Calculated properties

Task: estimate the r2SCAN+U+rVV10 result for Rb₂LiCoBr₆ in #164.
Answer: per-atom electron population of the occupied Rb(4p) states 6.0, mean energy of the filled rubidium 4p states measured from the valence band edge -9.47 eV, per-atom electron population of the occupied Co(3d) states 7.1, mean energy of the filled cobalt 3d states measured from the valence band edge -4.60 eV, per-atom electron population of the occupied Br(4p) states 5.6 and mean energy of the filled bromine 4p states measured from the valence band edge -1.53 eV

Task: estimate the r²SCAN result for Pd12GaSn3 in P4/mmm.
Answer: per-atom electron population of the occupied Pd(4d) states 9.3, EF-referenced center of mass of the occupied Pd 4d partial DOS -2.65 eV, per-atom electron population of the occupied Ga(4s) states 1.2, EF-referenced center of mass of the occupied Ga 4s partial DOS -6.21 eV, per-atom electron population of the occupied Ga(4p) states 1.9 and EF-referenced center of mass of the occupied Ga 4p partial DOS -3.76 eV